{"formula": "Co₄GeNi₁₅", "sg": "No. 123", "xc": "hybrid DFT (HSE06)", "theoretical VBM–CBM gap [eV]": 0.0}
{"formula": "F₂Mg₅O₈Si₂", "sg": "No. 14", "case": "(102̄) slab, F termination above Mg, from the bulk band edges", "xc": "hybrid DFT (HSE06)", "VBM depth below vacuum [eV]": 7.5}
{"formula": "RbK3S2", "sg": "P-4m2", "case": "on the lattice of CsK3S2", "xc": "hybrid DFT (HSE06)", "lowest optical-branch frequency at the BZ center (negative for an imaginary mode) [cm⁻¹]": 54.70}
{"formula": "Ba3In3Sn8", "sg": "Immm", "xc": "DFT (r2SCAN)", "CIELAB lightness L*": 83, "colour parameter a*": 1, "b* (CIELAB color)": 2, "C*ab": 2}
{"formula": "CaRhAl11", "sg": "C2/m", "xc": "DFT (r2SCAN)", "C44 [GPa]": 43.1, "C55 [GPa]": 44.7, "C66 [GPa]": 52.0, "C15 [GPa]": 1.1, "C25 [GPa]": -9.2, "C35 [GPa]": 1.5}
{"formula": "antimony (011̄5) covered by pentavanadium trisilicide (110)", "xc": "r2SCAN+rVV10", "interfacial work of separation [J/m²]": 2.19, "smallest cross-interface atomic separation [angstrom]": 2.62, "work function difference (V₅Si₃ minus Sb) [eV]": -0.13}
{"formula": "Sc3YO6", "sg": "P3m1", "xc": "DFT (PBEsol)", "remark": "without LO-TO splitting", "ω_max(Γ) [cm⁻¹]": 613}
{"formula": "AlGa₃N₄", "sg": "No. 8", "xc": "DFT (r2SCAN)", "remark": "signs depend on the cell's orientation", "clamped-ion electro-optic coefficient r11 [pm/V]": -0.01, "clamped-ion electro-optic coefficient r51 [pm/V]": -0.25, "clamped-ion electro-optic coefficient r21 [pm/V]": 0.14, "clamped-ion electro-optic coefficient r13 [pm/V]": -0.25, "clamped-ion electro-optic coefficient r33 [pm/V]": 0.14}
{"formula": "Sr3Y2P4", "sg": "C2/c", "xc": "DFT (r2SCAN)", "ΔHf [eV per atom]": -1.4}
{"formula": "Mn₂Pd₆V", "sg": "No. 69", "xc": "DFT (r2SCAN)", "electric field gradient (EFG) Vzz at vanadium nuclei [×10²¹ V/m²]": -1.40, "V-site field-gradient asymmetry parameter": 0.90, "V quadrupolar coupling constant CQ (absolute value) [MHz]": 1.76, "V NQR frequency ν_NQR (highest line) [MHz]": 0.345, "electric field gradient (EFG) Vzz at manganese nuclei [×10²¹ V/m²]": -1.67, "Mn-site field-gradient asymmetry parameter": 0.15}
{"formula": "La2PdScO6", "sg": "C2/m", "xc": "DFT (r2SCAN)", "me* (DOS) [mₑ]": 3.3, "CB effective density of states at room temperature [cm⁻³]": 1.5e+20, "ΔE to next CB (same spin) [eV]": 0.17, "effective hole mass [mₑ]": 8.8, "density of states effective mass of holes [mₑ]": 11, "valence band effective density of states Nv at room temperature [cm⁻³]": 9.3e+20}
{"formula": "Na₆O₉S₂", "sg": "No. 225", "xc": "DFT (r2SCAN)", "K0 [GPa]": 49}
{"formula": "Br₄CsOW", "sg": "No. 5", "xc": "r2SCAN+U+rVV10", "average partial charge on cesium by Bader partitioning [e]": 0.84, "average partial charge on tungsten by Bader partitioning [e]": 2.33, "average partial charge on oxygen by Bader partitioning [e]": -1.05, "average partial charge on bromine by Bader partitioning [e]": -0.53}
{"formula": "KAlTe2", "sg": "C2/c", "xc": "r2SCAN+D3(BJ)", "lowest optical-branch frequency at the BZ center (negative for an imaginary mode) [cm⁻¹]": 12.45, "average high-frequency dielectric constant": 4.843, "mean long-wavelength refractive index": 2.201}
{"formula": "diamond (carbon)", "case": "point defect Si_{C}", "xc": "hybrid DFT (HSE06)", "remark": "shallow levels aren't counted", "equilibrium charge state over the whole gap [e]": 0}
{"formula": "Si₀.₇₂Ba₀.₂₈O₁.₇₂ glass", "xc": "r2SCAN+rVV10", "remark": "a learned potential made the glass", "k_min(300 K) in the Cahill-Pohl model [W/(m·K)]": 0.81, "Cahill minimum lattice thermal conductivity κ_min at high temperature [W/(m·K)]": 0.89, "longitudinal speed of sound [km/s]": 4.62, "vT [km/s]": 2.57}